First-principles data

| crystal | symmetry | functional | remark | Pugh's ductility index (B/G) | speed of longitudinal sound waves [km s⁻¹] | transverse sound velocity [km s⁻¹] | average sound velocity [km s⁻¹] | θD [K] | minimum phonon thermal conductivity [W/(m K)] |
|---|---|---|---|---|---|---|---|---|---|
| SrAgSbTe3 | P21/m | r2SCAN+rVV10 | - | 1.98 | 3.16 | 1.73 | 1.93 | 182 | 0.37 |
| CaCu2O2 | I41/amd | r2SCAN | - | 2.97 | 5.12 | 2.47 | 2.78 | 351 | 1.0 |
| Ca2MgIr2 | Immm | r2SCAN | metallic, and in good metals electrons carry most of the heat | 2.43 | 4.06 | 2.09 | 2.34 | 251 | 0.59 |
| PrPS | Pnma | r2SCAN | - | 1.64 | 5.32 | 3.08 | 3.42 | 360 | 0.80 |
| AgPdIrO6 | P-31c | r2SCAN | metallic, and in good metals electrons carry most of the heat | 3.12 | 4.38 | 2.08 | 2.34 | 305 | 0.91 |
| ScCoRu | Imma | r2SCAN | metallic, and in good metals electrons carry most of the heat | 2.97 | 5.52 | 2.66 | 2.99 | 360 | 0.99 |
| C10H11ClO2 | P-1 | r2SCAN+rVV10 | - | 2.28 | 3.69 | 1.94 | 2.17 | 309 | 0.96 |
| Ba2ZrWO6 | I4/mmm | r2SCAN+U | - | 2.82 | 5.82 | 2.86 | 3.21 | 394 | 1.1 |
| BaSr2Al2As4 | C2/m | r2SCAN+rVV10 | - | 1.63 | 3.83 | 2.22 | 2.47 | 239 | 0.49 |
| BaSrGeO4 | P21/m | r2SCAN | - | 2.80 | 4.13 | 2.03 | 2.28 | 264 | 0.69 |
| Ca3Co4Ge4 | I-43m | r2SCAN | metallic, and in good metals electrons carry most of the heat | 1.72 | 5.10 | 2.92 | 3.24 | 372 | 0.90 |
| CaLaAlO4 | I4mm | r2SCAN | - | 1.87 | 7.39 | 4.13 | 4.60 | 597 | 1.7 |